crystal  space group  method  result
monoclinic BaLaInSe4  P21/m  r2SCAN+rVV10  size of the La NMR quadrupolar coupling CQ 51.2 MHz; highest-frequency La NQR line 9.83 MHz; Vzz(In) -3.91 ×10²¹ V/m²; indium electric field gradient (EFG) asymmetry parameter 0.78; size of the In NMR quadrupolar coupling CQ 73.0 MHz; highest-frequency In NQR line 11.5 MHz
CsTaB2O6  Pmn21  r2SCAN  size of the Ta NMR quadrupolar coupling CQ 1331 MHz; highest-frequency Ta NQR line 284 MHz; Vzz(B) 2.51 ×10²¹ V/m²; boron electric field gradient (EFG) asymmetry parameter 0.24; size of the B NMR quadrupolar coupling CQ 2.46 MHz; highest-frequency B NQR line 1.24 MHz
tetragonal CsEu2Cl5  I4/mcm  r2SCAN+rVV10  size of the Eu NMR quadrupolar coupling CQ 62.1 MHz; highest-frequency Eu NQR line 17.8 MHz
cubic BaSr3As3  P213  r2SCAN+rVV10  size of the As NMR quadrupolar coupling CQ 25.8 MHz; highest-frequency As NQR line 13.4 MHz
orthorhombic Ti2IrZn2  Cmmm  r2SCAN  size of the Zn NMR quadrupolar coupling CQ 24.4 MHz; highest-frequency Zn NQR line 7.17 MHz
monoclinic Pd3CuSb  P21/m  r2SCAN  size of the Sb NMR quadrupolar coupling CQ 147 MHz; highest-frequency Sb NQR line 43.9 MHz
monoclinic K2LiBP2O8  P21/c  r2SCAN  size of the B NMR quadrupolar coupling CQ 0.153 MHz; highest-frequency B NQR line 0.085 MHz
tetragonal Ta2Nb2Ru  I4/mmm  r2SCAN  size of the Ru NMR quadrupolar coupling CQ 92.4 MHz; highest-frequency Ru NQR line 27.7 MHz
tetragonal CoCu2Al3  P4/mmm  r2SCAN  size of the Cu NMR quadrupolar coupling CQ 5.73 MHz; highest-frequency Cu NQR line 2.87 MHz
orthorhombic TaV2W3Mo6  Cmmm  r2SCAN  size of the V NMR quadrupolar coupling CQ 0.550 MHz; highest-frequency V NQR line 0.117 MHz
trigonal BiGaSeO6  P-31c  r2SCAN  size of the O NMR quadrupolar coupling CQ 8.77 MHz; highest-frequency O NQR line 2.46 MHz
trigonal KScPuBr6  P-31c  r2SCAN+U  size of the Sc NMR quadrupolar coupling CQ 6.80 MHz; highest-frequency Sc NQR line 1.33 MHz; Vzz(Br) -10.5 ×10²¹ V/m²; bromine electric field gradient (EFG) asymmetry parameter 0.83; size of the Br NMR quadrupolar coupling CQ 78.3 MHz; highest-frequency Br NQR line 43.3 MHz